Calculated properties

thallium ruthenium fluoride TlRuF5 (C2/c, No. 15) / r²SCAN / electron DOS effective mass: 16 m₀ / Nc at 300 K: 1.6e+21 cm⁻³ / E(next same-spin CB) − E(lowest CB): 0.00 eV / effective mass of holes: 6.5 m₀ / density-of-states mass md* for holes: 9.8 m₀ / effective DOS Nv (T = 300 K): 7.7e+20 cm⁻³
KCm(NH2)4 (C2/c, No. 15) / r²SCAN / electron DOS effective mass: 0.46 m₀ / Nc at 300 K: 7.8e+18 cm⁻³ / E(next same-spin CB) − E(lowest CB): 1.14 eV / effective mass of holes: 8.3 m₀ / density-of-states mass md* for holes: 10 m₀ / effective DOS Nv (T = 300 K): 8.3e+20 cm⁻³
PbAlIO6 (P312) / r²SCAN / electron DOS effective mass: 0.59 m₀ / Nc at 300 K: 1.1e+19 cm⁻³ / energy difference between the first and second conduction bands: 2.82 eV / effective mass of holes: 0.71 m₀ / density-of-states mass md* for holes: 1.2 m₀ / effective DOS Nv (T = 300 K): 3.2e+19 cm⁻³
ThP2N4 (C2, No. 5) / r²SCAN / electron DOS effective mass: 2.9 m₀ / Nc at 300 K: 1.2e+20 cm⁻³ / energy difference between the first and second conduction bands: 0.20 eV / effective mass of holes: 1.4 m₀ / density-of-states mass md* for holes: 2.0 m₀ / effective DOS Nv (T = 300 K): 7.2e+19 cm⁻³
cesium nickel oxide Cs2NiO2 (I4/mmm, No. 139) / r²SCAN+U+rVV10 / electron DOS effective mass: 22 m₀ / Nc at 300 K: 2.5e+21 cm⁻³ / E(next same-spin CB) − E(lowest CB): 0.00 eV / effective mass of holes: 20 m₀ / density-of-states mass md* for holes: 19 m₀ / effective DOS Nv (T = 300 K): 2.1e+21 cm⁻³
CdNa2TeS (P3m1, No. 156) / r²SCAN+rVV10 / electron DOS effective mass: 0.17 m₀ / Nc at 300 K: 1.7e+18 cm⁻³ / energy difference between the first and second conduction bands: 1.67 eV / effective mass of holes: 1.2 m₀ / density-of-states mass md* for holes: 2.0 m₀ / effective DOS Nv (T = 300 K): 6.9e+19 cm⁻³
ordered AuBSe0.5S1.5 (C2, No. 5) / r²SCAN / electron DOS effective mass: 0.29 m₀ / Nc at 300 K: 4e+18 cm⁻³ / energy difference between the first and second conduction bands: 0.24 eV / effective mass of holes: 0.68 m₀ / density-of-states mass md* for holes: 1.1 m₀ / effective DOS Nv (T = 300 K): 3e+19 cm⁻³
Cs3Ce2YS6 (C2/m) / r²SCAN+rVV10 / electron DOS effective mass: 0.87 m₀ / Nc at 300 K: 2e+19 cm⁻³ / E(next same-spin CB) − E(lowest CB): 0.25 eV / separation between Ec↑ and Ec↓: 0.09 eV / density-of-states mass md* for holes: 14 m₀ / effective DOS Nv (T = 300 K): 1.3e+21 cm⁻³